First-principles data

compound	space group	system	functional	lattice thermal conductivity [W/(m K)]	isotopically pure lattice thermal conductivity [W/(m K)]	lattice thermal conductivity in 100 nm grains [W/(m K)]	lattice thermal diffusivity [mm²/s]	isochoric heat capacity [MJ/(m³ K)]	heat capacity weighted anharmonic linewidth percent of frequency
Ba3YRhO6	No. 167	at 600 K	r2SCAN	3.1	3.1	2.5	1.2	2.46	3.7